Within r²SCAN, La2Mg4FeCu (space group Amm2) is found to have a volume dependence of the magnetic moment, ∂ln m/∂ln V of 1.05 and a bulk modulus B of 45.9 GPa. Within r²SCAN, Co₉Ta₂Zr (space group R3̄m) is found to have a volume dependence of the magnetic moment, ∂ln m/∂ln V of 1.45 and a bulk modulus B of 180 GPa. Within r²SCAN, GdNi4Si (space group Cmmm) is found to have a volume dependence of the magnetic moment, ∂ln m/∂ln V of 0.13 and a bulk modulus B of 164 GPa. CuPt₄NiFe₂ (space group P4mm) was studied in r²SCAN, where its volume dependence of the magnetic moment, ∂ln m/∂ln V equals 0.41 and its bulk modulus B equals 220 GPa.